Simulation summary

Crystal	Space group	Functional	Result
In3AlNSb3	Amm2	MS-PBEl	conventional cell volume 455.2 Å³; number of formula units Z 2
RbK₂MnCl₆	P2₁/c, no. 14	r2SCAN+U+rVV10	volume of the unit cell (20 atoms) 570.4 Å³
HfNbGe2	Imm2	r2SCAN+SOC	conventional cell volume 154.3 Å³; number of formula units Z 2
MnCoPdNi	Pmmm, no. 47	SevenNet-l3i5 (machine-learned potential)	unit cell volume 50.84 Å³; number of atoms in the cell 4
ZnAuCu	Imma	DFT (PBE)	conventional cell volume (12 atoms) 195.2 Å³; volume per atom 16.27 Å³
NaCl-type SrS	-	DFT (PBEsol)	volume of the unit cell 213.5 Å³; number of atoms in the cell 8
NaNdS₂	R3̄m, no. 166	r2SCAN+D3(BJ)-ATM	volume of the unit cell (hexagonal axes, Z = 3) 285.4 Å³; volume per atom 23.78 Å³
RhCu	R3̄m, no. 166	hybrid DFT (HSE06)	cell volume V (hexagonal axes, Z = 3) 77.45 Å³